Calculated properties

PET-MAD, by classical dynamics gives sodium yttrium chloride (Na3YCl6) in Fddd, orthorhombic (element: Na, temperature: 600, vacancies: 2) a log₁₀ D*(Na) (value or upper bound, 600 K, 2% Na vacancies, uMLIP MD) of -5.23 cm²/s, a log₁₀ of the MD-simulated 600 K Na ionic conductivity σ (Na vacancy fraction 2%, universal MLIP, may be an upper limit) of -0.39 S/cm and a Na diffusion activation energy Ea (2% of Na sites vacant, MD with a universal MLIP) of 0.34 eV.